Formula & Symmetry & Case & Method & Adsorption energy of whole CH4 in r2SCAN [eV] \\
\hline
ordered HgTe$_{0.75}$Se$_{0.25}$ & I$\bar{4}$2m, tetragonal & (001) facet & DFT (r2SCAN) & -0.07 \\
CaHf$_{7}$C$_{4}$N$_{4}$ & R3m, rhombohedral & (01$\bar{1}$2) facet & DFT (r2SCAN) & -0.13 \\
ZnThN$_{2}$ & Pnma, orthorhombic & (112) facet & DFT (r2SCAN) & -0.21 \\